Crystal & Symmetry & System & Theory & Result \\
\hline
intermetallic Zn$_{3}$Ga$_{4}$Al$_{2}$ & No. 156 & - & r2SCAN & shortest Ga–Al distance 2.71 Å; shortest Al–Al distance 2.79 Å; shortest Ga–Ga distance 2.79 Å; shortest Zn–Al distance 2.79 Å; shortest Zn–Zn distance 2.79 Å \\
Ba2Gd(CO3)2F3 & Pbcn & - & r2SCAN and HSE06 & optical permittivity ε$_{opt}$ 2.67; lattice contribution to the static dielectric constant 6.01; n 1.63; optical anisotropy Δn 0.039; sub-gap reflectivity R 0.058; electronic part of the polarisability (α$_{el}$) 16.8 Å³ per formula unit \\
C2As2F12N2Te4 & P21/c & at 0.5 GPa & rVV10 & volume 18.0 Å^3/atom \\
barium silver telluride (BaAgTe$_{2}$) & No. 129 & - & r2SCAN+rVV10 & L* 50; CIE 1976 a* coordinate -1; yellowness (b*) -17; C* value in CIELAB color space 17 \\